Calculated properties

We ran HSE06 with spin–orbit coupling on negative charge carriers (e⁻) in Ba₄OCl₆ (barium oxide chloride) in P6₃mc and found that its Seebeck coefficient (1e+18 cm⁻³ doping, 600 K) is -498 uV/K, its Seebeck coefficient (1e+19 cm⁻³ doping, 600 K) is -304 uV/K, its Seebeck coefficient (1e+20 cm⁻³ doping, 600 K) is -147 uV/K and its Seebeck coefficient (1e+21 cm⁻³ doping, 600 K) is -91 uV/K. When p-type conduction in kilchoanite (tricalcium disilicate) is calculated with r2SCAN with spin–orbit coupling (remark: The holes are so heavy that they may hop rather than move in bands, which the calculation assumes), the Seebeck coefficient (1e+18 cm⁻³ doping, 600 K) is 807 uV/K, the Seebeck coefficient (1e+19 cm⁻³ doping, 600 K) is 608 uV/K, the Seebeck coefficient (1e+20 cm⁻³ doping, 600 K) is 410 uV/K and the Seebeck coefficient (1e+21 cm⁻³ doping, 600 K) is 213 uV/K. When electrons in NH4Ga(NH3)F4 in C2/m is calculated with HSE06 with spin–orbit coupling, the Seebeck coefficient (1e+18 cm⁻³ doping, 600 K) is -497 uV/K, the Seebeck coefficient (1e+19 cm⁻³ doping, 600 K) is -301 uV/K and the Seebeck coefficient (1e+20 cm⁻³ doping, 600 K) is -126 uV/K. We ran HSE06 with spin–orbit coupling on p-type conduction in Sr₂InF₇ in P2₁/c (remark: The holes are so heavy that they may hop rather than move in bands, which the calculation assumes) and found that its Seebeck coefficient (1e+18 cm⁻³ doping, 600 K) is 867 uV/K, its Seebeck coefficient (1e+19 cm⁻³ doping, 600 K) is 669 uV/K, its Seebeck coefficient (1e+20 cm⁻³ doping, 600 K) is 471 uV/K and its Seebeck coefficient (1e+21 cm⁻³ doping, 600 K) is 272 uV/K. When p-type conduction in La₃BiO₆ in R3̄ is calculated with HSE06 with spin–orbit coupling, the Seebeck coefficient (1e+18 cm⁻³ doping, 600 K) is 725 uV/K, the Seebeck coefficient (1e+19 cm⁻³ doping, 600 K) is 527 uV/K, the Seebeck coefficient (1e+20 cm⁻³ doping, 600 K) is 328 uV/K and the Seebeck coefficient (1e+21 cm⁻³ doping, 600 K) is 121 uV/K. When p-type conduction in KCuZrSe₃ in Cmcm is calculated with r2SCAN with spin–orbit coupling (remark: The undoped crystal's own electrons and holes change the coefficient by 10 μV/K or more up to 10¹⁹ per cm³ at 600 K and up to 10¹⁹ at 900 K, and the second set's often at heavier doping and lower temperature too. Those values hang on the gap, and on giving electrons and holes the same relaxation time. r2SCAN usually makes a gap too narrow. HSE06 gives these bands a gap of 0.96 eV), the Seebeck coefficient (1e+18 cm⁻³ doping, 600 K) is 227 uV/K, the Seebeck coefficient (1e+19 cm⁻³ doping, 600 K) is 347 uV/K, the Seebeck coefficient (1e+20 cm⁻³ doping, 600 K) is 169 uV/K and the Seebeck coefficient (1e+21 cm⁻³ doping, 600 K) is 53 uV/K. When p-type conduction in beta-calcium tetraborate is calculated with r2SCAN with spin–orbit coupling, the Seebeck coefficient (1e+18 cm⁻³ doping, 600 K) is 800 uV/K, the Seebeck coefficient (1e+19 cm⁻³ doping, 600 K) is 601 uV/K, the Seebeck coefficient (1e+20 cm⁻³ doping, 600 K) is 403 uV/K and the Seebeck coefficient (1e+21 cm⁻³ doping, 600 K) is 206 uV/K. When negative charge carriers (e⁻) in TlAlO₂ in Fd3̄m is calculated with r2SCAN with spin–orbit coupling, the Seebeck coefficient (1e+18 cm⁻³ doping, 600 K) is -491 uV/K, the Seebeck coefficient (1e+19 cm⁻³ doping, 600 K) is -297 uV/K, the Seebeck coefficient (1e+20 cm⁻³ doping, 600 K) is -136 uV/K and the Seebeck coefficient (1e+21 cm⁻³ doping, 600 K) is -124 uV/K. We ran r2SCAN with spin–orbit coupling on p-type conduction in gamma-erbium(III) hydride (remark: The undoped crystal's own electrons and holes change the coefficient by 10 μV/K or more up to 10¹⁹ per cm³ at 300 K, up to 10²⁰ at 600 K and up to 10²⁰ at 900 K, and the second set's often at heavier doping and lower temperature too. Those values hang on the gap, and on giving electrons and holes the same relaxation time. r2SCAN can close a real gap. In the DFT code and without spin-orbit coupling, HSE06 gives these bands a gap of 0.15 eV) and found that its Seebeck coefficient (1e+18 cm⁻³ doping, 600 K) is 10 uV/K, its Seebeck coefficient (1e+19 cm⁻³ doping, 600 K) is 26 uV/K and its Seebeck coefficient (1e+20 cm⁻³ doping, 600 K) is 80 uV/K. When electrons in Ca2AlNbO6 in P21/c is calculated with r2SCAN with spin–orbit coupling, the Seebeck coefficient (1e+18 cm⁻³ doping, 600 K) is -763 uV/K, the Seebeck coefficient (1e+19 cm⁻³ doping, 600 K) is -565 uV/K, the Seebeck coefficient (1e+20 cm⁻³ doping, 600 K) is -370 uV/K and the Seebeck coefficient (1e+21 cm⁻³ doping, 600 K) is -193 uV/K. We ran r2SCAN with spin–orbit coupling on negative charge carriers (e⁻) in K₂UO₄ (potassium monouranate) in I4/mmm (remark: The undoped crystal's own electrons and holes change the coefficient by 10 μV/K or more up to 10¹⁸ per cm³ at 900 K, and the second set's often at heavier doping and lower temperature too. Those values hang on the gap, and on giving electrons and holes the same relaxation time. r2SCAN usually makes a gap too narrow. HSE06 gives these bands a gap of 3.20 eV; The electrons are so heavy that they may hop rather than move in bands, which the calculation assumes) and found that its Seebeck coefficient (1e+18 cm⁻³ doping, 600 K) is -802 uV/K, its Seebeck coefficient (1e+19 cm⁻³ doping, 600 K) is -603 uV/K, its Seebeck coefficient (1e+20 cm⁻³ doping, 600 K) is -406 uV/K and its Seebeck coefficient (1e+21 cm⁻³ doping, 600 K) is -213 uV/K. When p-type conduction in CaInF₅ in C2/c is calculated with HSE06 with spin–orbit coupling, the Seebeck coefficient (1e+18 cm⁻³ doping, 600 K) is 808 uV/K, the Seebeck coefficient (1e+19 cm⁻³ doping, 600 K) is 609 uV/K, the Seebeck coefficient (1e+20 cm⁻³ doping, 600 K) is 411 uV/K and the Seebeck coefficient (1e+21 cm⁻³ doping, 600 K) is 217 uV/K.